Lanthanum on the beryllium site in Y<sub>2</sub>BeO<sub>4</sub> (Pnma) was studied in the study of a defect in HSE06 (in r2SCAN's lattice), where its defect acceptor charge transition level (CTL) relative to E<sub>V</sub> from the HSE06 hybrid functional equals 4.81 eV.

Within the study of a defect in HSE06 (with r2SCAN+rVV10's lattice and size correction), the hydrogen interstitial in ordered NaIn<sub>0.4</sub>Ga<sub>0.6</sub>O<sub>2</sub> (I-4) is found to have a defect acceptor charge transition level (CTL) relative to E<sub>V</sub> from the HSE06 hybrid functional of 3.74 eV and a HSE06 formation energy of H_i⁺ at the VBM (H<sub>2</sub> gas reference) of -1.75 eV.